Simulation summary

- tetragonal yttrium cobalt nickel boride (YCo2NiB) (P4/mmm): DFT (r2SCAN) volume of the unit cell 63.00 Å³, number of formula units Z 1
- monoclinic C14H24Si2 (C2/m): r2SCAN+D3(BJ) volume of the conventional unit cell (Z = 2) 760.4 Å³
- triclinic Na4Mg5Al2SiP8 (P1): HSEsol unit cell volume 410.8 Å³, number of formula units Z 1
- cubic NaH (sodium hydride) (Fm-3m): DFT-PBEsol cell volume V (Z = 4) 110.0 Å³, volume per atom 13.75 Å³